Calculated properties

Calculations on RbTl(H2PO4)2 in P2_1, #4 with r2SCAN yield a ΔHf of -1.81 eV/atom.

Calculations on MgF2 (magnesium fluoride) in Pnma, #62 with r²SCAN+rVV10 yield a ΔHf of -3.81 eV/atom. Measurements on MgF2 (P42/mnm) find a formation enthalpy of -1101 kJ/mol (298 K).

With r2SCAN, we obtain for Mg4CuIn3 in P4/mmm, #123 a ΔHf of -0.11 eV/atom.

With r²SCAN+U, we obtain for V2Si4O11 in P1, #1 a ΔHf of -2.93 eV/atom.

With r²SCAN+rVV10, we obtain for NiV2Te5 in Cmcm, #63 a ΔHf of -0.37 eV/atom.

With r2SCAN, we obtain for CaAg2Zn10 in Fmmm, #69 a ΔHf of -0.11 eV/atom.

With r2SCAN, we obtain for Sc5Pd6Ga in Immm, #71 a ΔHf of -0.87 eV/atom.

With r²SCAN+rVV10, we obtain for Ti2Ru4NiAl3 in P4mm, #99 a ΔHf of -0.77 eV/atom.